First-principles data

* CoPtSi (F4̄3m): GGA-PBEsol C44 60.83 GPa, direction-averaged Drude plasma frequency 6.004 eV, direction-averaged ρλ 8.852 10⁻¹⁶ Ω m², Voigt-Reuss-Hill Poisson ratio ν_VRH 0.340, longitudinal wave speed cL in a polycrystal 5.314 km/s, shear sound speed (polycrystalline) 2.615 km/s
* OSe₃Te (P1), under biaxial strain of +3% in the (001) plane, other dimensions fixed: DD-r2SCANH calculated band gap Eg 1.8 eV